- Al3MgLa (I-4m2, No. 119): r²SCAN elastic stiffness C11 110 GPa, elastic stiffness C12 35.8 GPa, elastic stiffness C13 45.7 GPa, elastic stiffness C33 111 GPa, elastic stiffness C44 46.9 GPa, elastic stiffness C66 49.8 GPa